First-principles data

## LaCuTe (P-6m2)
HSE results
cell volume V (Z = 1): 73.37 Å³

## CoAlSi (#129)
PET-OMat-S (machine-learned potential) results
cell volume V (6 atoms): 80.40 Å³
volume per atom: 13.40 Å³

## C4H12CuN2O4 (#14)
r²SCAN+D3(BJ) results
cell volume V (46 atoms): 372.8 Å³

## A15 triniobium tin
r²SCAN-L results
cell volume V: 150.0 Å³
number of formula units Z: 2

## InGa2B2P5 (#160)
GGA-PBEsol results
cell volume V (hexagonal axes, Z = 3): 523.5 Å³

## Rb2I3BrF2 (#107)
N12 results
cell volume V: 562.1 Å³
number of formula units Z: 2
volume per atom: 35.13 Å³

## Hf3Ni2Si4 (#12)
r²SCAN+rVV10 results
cell volume V: 266.0 Å³
number of atoms in the cell: 18
volume per atom: 14.78 Å³

## Ga4P3Sb (#38)
PET-OMat-S+D3(BJ) (machine-learned potential) results
cell volume V: 355.3 Å³
number of atoms in the cell: 16
volume per atom: 22.20 Å³

## PtRhNiAl3 (#139)
GGA-PBEsol results
cell volume V: 313.1 Å³
number of atoms in the cell: 24

## PtTiO4 (#74)
r²SCAN results
cell volume V (Z = 4): 308.4 Å³

## BaCuFeF7 (Cc)
r²SCAN results
cell volume V (Z = 4): 531.6 Å³

## Co5TeO7 (#4)
r²SCAN+U+rVV10 results
cell volume V: 329.4 Å³
number of formula units Z: 2

## AgTaS3 (#63)
HSE results
cell volume V: 373.6 Å³
number of formula units Z: 4
volume per atom: 18.68 Å³

## Sr2GeSbAs (#11)
r²SCAN+rVV10 results
cell volume V (10 atoms): 314.8 Å³

## TaMoN2 (#194)
GGA-PBE results
cell volume V: 83.77 Å³
number of atoms in the cell: 8

## W4TeS3Se4 (#6)
rev-vdW-DF2 results
cell volume V: 244.4 Å³
number of formula units Z: 1

## tellurium (#221)
r²SCAN+D4 results
cell volume V (1 atom): 31.96 Å³

## CsAcZnSe3 (#63)
r²SCAN+rVV10 results
cell volume V (24 atoms): 813.4 Å³

## V4Ir5Al (#123)
r²SCAN results
cell volume V: 137.0 Å³
number of atoms in the cell: 10

## Na5HF4 (C2/m)
PET-MAD-S 1.6 (machine-learned potential) results
cell volume V (20 atoms): 246.8 Å³
volume per atom: 12.34 Å³

## rock-salt hafnium monocarbide
SCAN results
cell volume V: 98.72 Å³
number of formula units Z: 4

## Cs2AuPbF6 (#225)
HSE results
cell volume V: 815.4 Å³
number of formula units Z: 4

## ZnIrTaO6 (#102)
r²SCAN results
cell volume V: 200.2 Å³
number of atoms in the cell: 18

## LaRhAl4Si2 (#123)
GGA-PBEsol results
cell volume V (8 atoms): 143.0 Å³